DFT (PBE) run on In₆Pt₃Rh₂ [P4/mmm] finished: density = 11.78 g/cm³, energy above competing phases = 56 meV/atom, cohesive energy = 4.21 eV/atom, states at Fermi level = 0.57 per eV per atom
r2SCAN meta-GGA run on Sr2RuVO6 [Fm-3m] finished: density = 6.03 g/cm³, energy above competing phases = 63 meV/atom, cohesive energy = 5.73 eV/atom, states at Fermi level = 0.22 per eV per atom
rev-vdW-DF2 run on AgBi(IO3)4 [Cc] finished: density = 6.00 g/cm³
r2SCAN meta-GGA run on Hg₄Ca₃Po [R3m] finished: density = 8.28 g/cm³, energy above competing phases = 42 meV/atom, cohesive energy = 2.05 eV/atom, states at Fermi level = 0.32 per eV per atom